First-principles data

| Crystal | Symmetry | Theory | Result |
|---|---|---|---|
| Mg2HfTaN4 | P2/m, monoclinic | DFT-r2SCAN | states at Fermi level with spin-orbit coupling 0.20 per eV per atom; cohesive energy with spin-orbit coupling 5.97 eV/atom |
| Hf2ZrFe9 | R-3m | DFT-r2SCAN | states at Fermi level with spin-orbit coupling 0.41 per eV per atom; cohesive energy with spin-orbit coupling 5.08 eV/atom |
| Mg2PtZn6 | C2/m, monoclinic | DFT-r2SCAN | states at Fermi level with spin-orbit coupling 0.26 per eV per atom; cohesive energy with spin-orbit coupling 2.19 eV/atom |
| Mg2Pt2Sn | Immm, orthorhombic | DFT-r2SCAN | states at Fermi level with spin-orbit coupling 0.35 per eV per atom |
| Y3Au2Al7 | Cmmm, orthorhombic | DFT-r2SCAN | states at Fermi level with spin-orbit coupling 0.44 per eV per atom |
| B20 PtGa | - | DFT-r2SCAN | states at Fermi level with spin-orbit coupling 0.21 per eV per atom |
| MgPtSn2 | Cmcm, orthorhombic | DFT-r2SCAN | states at Fermi level with spin-orbit coupling 0.30 per eV per atom |
| HfAlSi | Cmcm, orthorhombic | DFT-r2SCAN | states at Fermi level with spin-orbit coupling 0.43 per eV per atom; cohesive energy with spin-orbit coupling 5.27 eV/atom |
| Pb6BiSb2I3 | C2/m, monoclinic | r2SCAN+rVV10 | states at Fermi level with spin-orbit coupling 0.05 per eV per atom |
| LaMgPtAl | Amm2, orthorhombic | DFT-r2SCAN | states at Fermi level with spin-orbit coupling 0.53 per eV per atom; cohesive energy with spin-orbit coupling 4.44 eV/atom |
| Cr2NiIr2 | C2/m | DFT-r2SCAN | states at Fermi level with spin-orbit coupling 0.78 per eV per atom; cohesive energy with spin-orbit coupling 4.96 eV/atom |
| TaFeIrZn | F-43m, cubic | DFT-r2SCAN | states at Fermi level with spin-orbit coupling 0.68 per eV per atom; cohesive energy with spin-orbit coupling 5.32 eV/atom |
| Ag4Au3 | Immm, orthorhombic | DFT-r2SCAN | states at Fermi level with spin-orbit coupling 0.25 per eV per atom |
| TiAuZn6 | P4/mmm, tetragonal | DFT-r2SCAN | states at Fermi level with spin-orbit coupling 0.32 per eV per atom |
| CaPtAs | I41md, tetragonal | DFT-r2SCAN | states at Fermi level with spin-orbit coupling 0.31 per eV per atom |
| CrAm6Si2S14 | P3 | DFT-r2SCAN | states at Fermi level with spin-orbit coupling 0.63 per eV per atom |